Calculated properties

Q: What does r²SCAN give for Ca3CdO2S2 (Pmm2) (remark: doubtful: the cell and its end members may not have kept one structure)?
A: The energy of mixing from Ca2OS and Cd2OS in the Pmmn structure is -16.03 meV/atom.